Ni2SnIn (P4/mmm); HSE12s; density of states within about 0.2 eV of the Fermi level 0.223 states/eV per atom; mean Fermi velocity 10.95 10⁵ m/s; shear modulus (Hill average) 42.40 GPa; Young's modulus (Hill average) 115.0 GPa; elastic constant C11 192.5 GPa; elastic constant C12 95.62 GPa
CuIn$_2$ (P4/nmm); vdW-DF-C09 (remark: doubtful); density of states within about 0.2 eV of the Fermi level 0.368 states/eV per atom
PSe$_2$Sn$_2$ (R$\bar{3}$m), [11$\bar{2}$0] axis strained uniaxially by +0.8%; MS0; density of states within about 0.2 eV of the Fermi level 0.221 states/eV per atom
C$_2$Nb$_2$Zr (Immm); rev-vdW-DF2; density of states within about 0.2 eV of the Fermi level 0.315 states/eV per atom
Ni$_3$Rh$_2$ (Immm), -1% (100) biaxial strain; DFT (LDA); density of states within about 0.2 eV of the Fermi level 2.040 states/eV per atom; largest spin moment on one atom 0.000 μB
MoTa (110) (P4mm), 6.8 Å slab; r2SCAN+SOC; density of states within about 0.2 eV of the Fermi level 1.074 states/eV per atom
Fe$_5$IrSi$_2$ (P$\bar{4}$m2); DFT-PBEsol; density of states within about 0.2 eV of the Fermi level 0.580 states/eV per atom; spin polarisation near the Fermi level -2.25 %; largest spin moment on one atom 2.583 μB; magnetocrystalline anisotropy (positive for an easy axis) -0.184 meV/atom; magnetocrystalline anisotropy per volume (positive for an easy axis) -2.616 MJ/m³; orbital moment of the most magnetic element 0.033 μB
S$_3$SeV$_2$ (P3m1); vdW-DF-cx; density of states within about 0.2 eV of the Fermi level 0.549 states/eV per atom; spin polarisation near the Fermi level -41.07 %; largest spin moment on one atom 0.814 μB
CHfTa$_2$ (Cmmm); rSCAN; density of states within about 0.2 eV of the Fermi level 0.486 states/eV per atom; mean Fermi velocity 4.568 10⁵ m/s
Sn2Se3 (R-3m), sheet, 1 layer; HISS; density of states within about 0.2 eV of the Fermi level 0.264 states/eV per atom
AuCrZr$_2$ (P4/mmm), same cell size and shape as Zr$_2$MoAu; hybrid DFT (HSE06); density of states within about 0.2 eV of the Fermi level 0.521 states/eV per atom; mean Fermi velocity 5.594 10⁵ m/s
NbPt$_3$ (Pm$\bar{3}$m), [001] axis strained uniaxially by -0.75%; DFT-PBEsol; density of states within about 0.2 eV of the Fermi level 1.337 states/eV per atom; mean Fermi velocity 2.554 10⁵ m/s; energy relative to the unstrained cell 0.579 meV/atom; uniaxial stress, positive in tension -1.613 GPa